amorphous Si94La6 oxide by r2SCAN (remark: a learned potential made the glass) → formation energy -2.970 eV atom⁻¹
ScCu6In6 [#71] by r2SCAN → intraband plasma frequency 5.10 eV, RMS Fermi velocity 8.02 ×10⁵ m/s, bulk resistivity × electron mean free path 16.1 ×10⁻¹⁶ Ω m², plasma frequency along the direction where it is lowest 4.83 eV, ħω_p (max) 5.55 eV, resistivity–mean free path product along the best axis 13.4 ×10⁻¹⁶ Ω m²
orthorhombic yttrium molybdate [#60], (011) facet, terminated by 2 O (out of 3 O) over Mo (out of MoO), O (out of MoO), O, O, O, O, O (out of 3 O), O, Y2Mo2, 6 O, Y2Mo2, O, 3 O, O, O, O, O, MoO, MoO, O, O, O, O, 3 O and O by r2SCAN → surface energy 0.53 J/m^2
Ba2Bi2O5 [#46] by PBEsol → volume per atom 19.3 Å^3/atom
ScTa2S4 [Imm2] by r2SCAN → average partial charge on scandium by Bader partitioning 1.56 e, average partial charge on tantalum by Bader partitioning 1.58 e, average partial charge on sulfur by Bader partitioning -1.18 e
ordered Cd0.2Hg0.4Zn0.4Se [#44], (100) facet, slab thickness = 6.2 Å by r2SCAN+rVV10 → conduction band minimum below the vacuum level 4.26 eV
Ba2PbF6 [#71] by HISS → theoretical direct gap E_g,dir 7.410 eV
HfRhIrSn [#119] by r2SCAN → bulk modulus K 211 GPa
amorphous Zn0.72Si0.28O1.28 by r2SCAN (remark: a learned potential made the glass) → ε_s 9.373
BiSb3Te6 [#11] by r2SCAN+rVV10 → b-axis electron effective mass 0.22 m_e, m_e* at 8° from [101] 0.30 m_e, m_e* at 12° from [10−1] 0.54 m_e
Ta2MnFe [#225] by PBEsol+DMFT → largest paramagnetic-state d-shell local moment at long times 0.849 μB, max. instantaneous d moment 1.839 μB, quasi-particle mass in units of the bare band mass 1.990
ordered Ca4NBiTe0.5Se0.5 [#38] by PBEsol → frequency of the lowest Γ-point optical mode (negative values denote imaginary frequencies) 46.08 1/cm
Mg4Nb2O9 [#165], T/K = 300 by r2SCAN → frequency at 50% cumulative lattice thermal conductivity 85 1/cm, frequency at 90% cumulative lattice thermal conductivity 160 1/cm
Ta4MoC5 [#194] by r2SCAN → bulk modulus K 341 GPa
SrMn5Cl12 [C2/m] by r2SCAN+U+rVV10 → volume per atom 24.1 Å^3/atom
Ba2BiGaO6 [R-3m] by r2SCAN → theoretical minimum vertical gap between the valence and conduction bands 1.03 eV, theoretical band gap with SOC 1.06 eV
Zr5Pt3 [P-4m2] by PET-MAD-S 1.6 (machine-learned potential) → volume per atom 19.2 Å^3/atom
MgCN2(01-12) deposited on HgCdO2(100) by r2SCAN+rVV10 with HSE06 band edges → hole barrier from the film into the substrate 0.44 eV, electron barrier from the substrate into the film 3.61 eV
TbSn3Bi5 [#156] by r2SCAN+rVV10 → E_f -0.13 eV atom⁻¹
Ag3ZrF7 [#8], electron carriers by r2SCAN+SOC → thermopower at 600 K for a doping level of 1e+18 cm⁻³ -539 uV/K, thermopower at 600 K for a doping level of 1e+19 cm⁻³ -342 uV/K, thermopower at 600 K for a doping level of 1e+20 cm⁻³ -159 uV/K, thermopower at 600 K for a doping level of 1e+21 cm⁻³ -44 uV/K
Ba2Sr2As2O [#139] by HSE06+SOC → intrinsic electrical conductivity in the a direction divided by the relaxation time at 600 K 0.00013 ×10¹⁸ per Ω m s, intrinsic electrical conductivity in the a direction divided by the relaxation time at 900 K 0.0078 ×10¹⁸ per Ω m s, c-axis electrical conductivity per relaxation time σ/τ of the undoped material at 600 K 2.4e-05 ×10¹⁸ per Ω m s, c-axis electrical conductivity per relaxation time σ/τ of the undoped material at 900 K 0.0013 ×10¹⁸ per Ω m s
ordered AgIn0.5Ga0.5O2 [#164] by PBEsol → VRH shear modulus G 36.17 GPa, VRH Young's modulus 99.72 GPa, C11 189.8 GPa, C12 85.02 GPa, C13 89.85 GPa
B2 tin monotelluride by MS2 → mean density of states in a window of roughly ±0.2 eV centred on E_F 0.708 states/eV per atom, mean magnitude of the group velocity on the Fermi surface 7.642 10⁵ m/s
Hg6TeO6F6 [R-3] by r2SCAN → bulk modulus K 107 GPa
Mn2Co8Ir10B [#194] by r2SCAN → theoretical density 15.32 g/cm³, energy relative to the most stable decomposition products 84 meV atom⁻¹, cohesive energy per atom 5.84 eV atom⁻¹, density of states at the Fermi level 0.72 per eV per atom
R-niobia, Cl_O, atomic position 4i: 0.15, 0, 0.51 by HSE06 (remark: further charges may be stable) → ZPL (h⁺ capture at q = 0) 3.56 eV, lattice reorganization energy λ (h⁺ capture, initial q = 0) 0.44 eV, average phonon energy for hole capture in charge state 0 91 meV, lower bound on the Huang–Rhys factor S for hole capture in charge state 0 4.8, classical hole capture barrier (q = 0) 5.60 eV, free-to-bound emission peak (radiative hole capture, initial q = 0) 3.13 eV
VNbTaO6 [#102], ferromagnetic configuration by optPBE-vdW (remark: doubtful: it includes the strain energy of another functional's geometry) → E_f -2.83 eV atom⁻¹
MgZnSe2 [P-4m2], Zn on Se's site, in the growth that favours it most by r2SCAN+rVV10 with HSE06 band edges (remark: further charges may be stable) → defect formation energy at the valence band maximum (q = +4) -0.37 eV, defect formation energy at the valence band maximum (q = +3) -0.13 eV, defect formation energy at the valence band maximum (q = +2) -0.03 eV, defect formation energy at the valence band maximum (q = +1) 1.40 eV, defect formation energy at the valence band maximum (q = 0) 3.17 eV, defect formation energy at the valence band maximum (q = -1) 5.92 eV
GaTeCl [#58], electron carriers by r2SCAN+SOC → maximum power factor divided by relaxation time at 300 K 16 ×10¹⁰ W/(m K² s), maximum power factor divided by relaxation time at 600 K 41 ×10¹⁰ W/(m K² s), maximum power factor divided by relaxation time at 900 K 63 ×10¹⁰ W/(m K² s)
hexagonal lanthanum oxysulfide [#164], T/K = 300 by r2SCAN → cutoff frequency for 50% of the phonon heat transport in 100 nm grains 82 1/cm, cutoff frequency for 90% of the phonon heat transport in 100 nm grains 159 1/cm
Pb2SmAl3O8 [#224], Bi_Pb by r2SCAN with HSE06 band edges (remark: further charges may be stable; The perfect crystal gains by a distortion that a defect or a carrier set off in another calculation, so it is probably unstable at 0 K, and these numbers are for the undistorted form) → number of unpaired electrons in the +1 charge state 0.00, number of unpaired electrons in the 0 charge state 1, number of unpaired electrons in the -1 charge state 0.00
gadolinium oxybromide [#129] by SevenNet-0 (machine-learned potential) → volume per atom 20.8 Å^3/atom